Calculated properties

## tetragonal LiMn2IrPt2 (#123)
DFT (r2SCAN) results
unit cell volume (Z = 2): 168.6 Å³

## monoclinic PbSn4O9 (#5)
r²SCAN+rVV10 results
cell volume (28 atoms): 432.1 Å³

## C10H10N2S6Zn (C2/c)
r²SCAN+rVV10 results
volume of the unit cell (116 atoms): 1564 Å³

## Mg2Hf2GeO8 (C2)
DFT (PBEsol) results
cell volume V (26 atoms): 308.6 Å³

## trigonal Ta2Nb3CN4 (#156)
MACE-MPA-0 (machine-learned potential) results
cell volume: 110.7 Å³
number of formula units Z: 1

## D019 MgCd3 (#194)
PET-OMat-S (machine-learned potential) results
unit-cell volume: 176.2 Å³
number of formula units Z: 2

## tetragonal TiNbAu (#129)
DFT (PBEsol) results
conventional cell volume: 100.6 Å³
number of atoms in the cell: 6

## tetragonal PtCu4 (#87)
DFT (r2SCAN) results
cell volume (10 atoms): 123.3 Å³
volume per atom: 12.33 Å³

## cubic LiH (#225)
r²SCAN+D3(BJ)-ATM results
cell volume (8 atoms): 62.25 Å³

## rhombohedral AuCu2Sn3 (#148)
DFT (r2SCAN) results
cell volume V (hexagonal axes, Z = 6): 721.0 Å³
volume per atom: 20.03 Å³

## triclinic YAgTa2Te6 (#2)
r²SCAN+rVV10 results
unit-cell volume (Z = 6): 1715 Å³

## triclinic V9SiO25 (#2)
r²SCAN+U results
cell volume (Z = 2): 875.7 Å³

## LaSeCl (Pnma)
MACE-MPA-0 (machine-learned potential) results
unit cell volume: 306.5 Å³
number of formula units Z: 4

## monoclinic Na2Li3SbO5 (#8)
hybrid DFT (HSE06) results
unit cell volume: 246.3 Å³
number of formula units Z: 2

## tetragonal YPt2Ge2 (#129)
hybrid DFT (HSE06) results
conventional cell volume: 183.6 Å³
number of formula units Z: 2

## Ta4Ru (I4/m)
r²SCAN+rVV10 results
volume of the conventional unit cell: 168.6 Å³
number of atoms in the cell: 10
volume per atom: 16.86 Å³

## rock-salt CsF (#225)
r²SCANh results
unit-cell volume: 216.1 Å³
number of atoms in the cell: 8
volume per atom: 27.01 Å³

## monoclinic Au2Ga2SSe3 (#5)
DFT (PBEsol) results
unit cell volume: 364.8 Å³
number of formula units Z: 2

## trigonal Ba3Au2Zn2As4 (#164)
BEEF-vdW results
unit-cell volume (11 atoms): 302.1 Å³
volume per atom: 27.46 Å³

## cubic NbN (#225)
r²SCAN+rVV10 results
conventional cell volume: 85.36 Å³
number of formula units Z: 4
volume per atom: 10.67 Å³

## gamma′-TaCo3
DFT (LDA) results
unit cell volume (Z = 1): 45.10 Å³

## trigonal AcUHfS6 (#163)
r²SCAN+rVV10 results
unit cell volume (18 atoms): 484.2 Å³
volume per atom: 26.90 Å³

## hexagonal LuNi3Ga2 (#191)
DFT (r2SCAN) results
unit-cell volume (Z = 1): 85.44 Å³
volume per atom: 14.24 Å³

## tetragonal CaHfPt2Sn (#119)
r²SCAN+SOC results
volume of the unit cell: 218.4 Å³
number of atoms in the cell: 10
volume per atom: 21.84 Å³

## ZnHg3Se4 (Amm2)
hybrid DFT (HSE06) results
unit cell volume (16 atoms): 466.5 Å³
volume per atom: 29.16 Å³

## TaNbVN3 (Amm2)
PET-OMAD-S (machine-learned potential) results
cell volume V (Z = 2): 119.4 Å³

## tetragonal zircon BiVO4 (#141)
hybrid DFT (HSE06) results
unit cell volume (24 atoms): 343.1 Å³
volume per atom: 14.30 Å³

## B1 AlN
DFT (PBE) results
unit-cell volume: 67.39 Å³
number of formula units Z: 4

## trigonal Mg2Zn2S3Se (#156)
DFT (LDA) results
volume of the conventional unit cell: 170.1 Å³
number of atoms in the cell: 8
volume per atom: 21.26 Å³

## rhombohedral La3ScO6 (#148)
SevenNet-0 (machine-learned potential) results
cell volume (hexagonal axes, Z = 6): 1001 Å³

## cubic Rb2CaZnF6 (#225)
r²SCAN+D3(BJ) results
unit-cell volume: 615.5 Å³
number of formula units Z: 4
volume per atom: 15.39 Å³

## monoclinic Ta3Sb4 (#12)
r²SCAN+rVV10 results
unit cell volume: 891.7 Å³
number of formula units Z: 6